MoSe2:Nb ([Nb] = 10^19.8 cm⁻³, growth temperature 1100 °C, anion share 0.65)
functional: VASP (PBEsol with hybrid band edges)
common logarithm of the number of holes per cubic centimeter: 18.83
acceptor binding energy: 0.147 eV
common logarithm of the solubility per cubic centimeter: 20.77
supersaturation expressed as a chemical potential difference: -0.672 eV

4H polytype of SiC containing 10^17.8 Al dopant atoms/cm³ after 2000 °C growth in a 10^−1 bar hydrogen ambient with anion share 0.5 followed by annealing at 1200 °C
functional: VASP (PBEsol)
remark: hydrogen from H2 or its compound with the anion, whichever gives it the lower chemical potential
common logarithm of the number of holes per cubic centimeter: 17.31
log10 of the compensating charge concentration in cm⁻³: 14.75
supersaturation expressed as a chemical potential difference: -1.65 eV

zinc-doped GaSb with a dopant concentration of 10^19.5 cm⁻³, annealed at 400 °C after growth at 700 °C, an anion share of 0.6 and a hydrogen partial pressure of 10^−1 bar
functional: VASP (PBEsol)
common logarithm of the number of holes per cubic centimeter: 19.64
log10 of the compensating charge concentration in cm⁻³: 14.96
common logarithm of the solubility per cubic centimeter: 20.72
supersaturation expressed as a chemical potential difference: -0.673 eV

SnS:Tl ([Tl] = 10^19.7 cm⁻³, growth temperature 700 °C, anion share 0.9)
functional: HSE (33% exact exchange) defect energies in mass action
common logarithm of the number of holes per cubic centimeter: 19.86
log10 of the compensating charge concentration in cm⁻³: 16.72
common logarithm of the solubility per cubic centimeter: 20.22
supersaturation expressed as a chemical potential difference: -0.193 eV

arsenic-doped ZnTe with a dopant concentration of 10^16 cm⁻³, annealed at 500 °C after growth at 1000 °C, an anion share of 1 and a hydrogen partial pressure of 10^−1 bar
functional: VASP (PBEsol)
common logarithm of the number of holes per cubic centimeter: 19.50
acceptor binding energy: 0.0447 eV
common logarithm of the solubility per cubic centimeter: 19.11
supersaturation expressed as a chemical potential difference: -0.796 eV

WSe2:Nb ([Nb] = 10^20.65 cm⁻³, growth temperature 1100 °C, anion share 0.52)
functional: HSE06 defect energies with mass action
common logarithm of the number of holes per cubic centimeter: 20.65
common logarithm of the solubility per cubic centimeter: 21.03
supersaturation expressed as a chemical potential difference: -0.260 eV

GaAs:Zn ([Zn] = 10^18.5 cm⁻³, growth temperature 800 °C, anion share 0)
functional: VASP (PBEsol)
common logarithm of the number of holes per cubic centimeter: 18.50
acceptor binding energy: 0.0212 eV
supersaturation expressed as a chemical potential difference: -0.600 eV

CuI:Na ([Na] = 10^18 cm⁻³, growth temperature 250 °C, anion share 0.9)
functional: HSE (33% exact exchange) defect energies in mass action
common logarithm of the number of holes per cubic centimeter: 20.45
common logarithm of the solubility per cubic centimeter: 13.28
supersaturation expressed as a chemical potential difference: 0.490 eV

MoTe2:Nb ([Nb] = 10^19.7 cm⁻³, growth temperature 800 °C, anion share 1)
functional: our DFT code (r2SCAN)
common logarithm of the number of holes per cubic centimeter: 19.56
acceptor binding energy: 0.0649 eV
supersaturation expressed as a chemical potential difference: -0.308 eV

aluminum-doped 4H-SiC with a doping concentration of 10^18.8 cm⁻³, grown at 2200 °C, an anion share of 0.9 and a hydrogen pressure of 10^−1 bar
functional: VASP (PBEsol with hybrid band edges)
remark: hydrogen from H2 or its compound with the anion, whichever gives it the lower chemical potential
common logarithm of the number of holes per cubic centimeter: 16.46
log10 of the compensating charge concentration in cm⁻³: 15.48
common logarithm of the solubility per cubic centimeter: 20.34
supersaturation expressed as a chemical potential difference: -1.25 eV